Pt$_3$P$_7$ in #7 | r2SCAN+rVV10 | magnetic moment 0.00 μB/formula unit